GGA-PBEsol predicts that the intermetallic Ba3Ag4Sn2(010) surface (C2/m, no. 12) (7.2 Å slab) has a specific surface energy of 0.70 J/m^2.
HSE predicts that the (110) surface of IrNiCu2 (P4mm) (7.4 Å film) (remark: doubtful: it includes the strain energy of another functional's geometry) has a specific surface energy of 2.02 J/m^2.